DFT results

[r2SCAN] ordered In0.8Ga0.2As0.8P0.2 in Imm2: energy of formation = -0.39 eV per atom
[PBE] ThBa3Se7 in Imm2: energy of formation = -1.66 eV per atom
[G0W0 from r2SCAN] SnSe2 in I-42d, atoms: as cut: calculated band gap by G0W0 = 2.25 eV [experiment: SnSe2 (P-3m1): band gap 1.03 eV]
[r2SCAN] ordered CaSn0.5Ge0.5 in Amm2: permittivity at 633 nm (ε1) = 16, permittivity at 633 nm (ε2) = 10
[TPSS] VTi2Si3 in Amm2: density of states within about 0.2 eV of the Fermi level = 0.625 states/eV per atom
[r2SCAN] Al9Mn2La in P6/mmm: largest spin moment within a sphere = 1.71 μB
[HSE06] CaAs2O6 in P-31m, H_{i}: transition level above valence band (+1/-1) = 4.80 eV, transition level below conduction band (+1/-1) = 0.91 eV
[r2SCAN] Al2InY6 in Immm: width of hyperbolic range = 0.00 eV, mean interband ε2 from 800 to 2500 nm = 37
[r2SCAN+U] CuBa2TeO6 in I4/mmm: Neel temperature = 53 K, mean field temperature = 100 K, Curie Weiss temperature = -82 K, magnon bandwidth = 56 meV, fastest magnon speed = 31 km/s, slowest magnon speed = 3.1 km/s
[rVV10] Sb2S3 in P21/c, nanosheet, 2 layers: cleavage energy = 0.46 J/m²
[r2SCAN] CdCu2GeTe2S2 in C2: density = 5.50 g/cm³, energy above competing phases = 42 meV/atom, cohesive energy = 3.24 eV/atom
[r2SCAN] ZrHf2As in Cmcm: permittivity at 633 nm (ε1) = 2.8, permittivity at 633 nm (ε2) = 25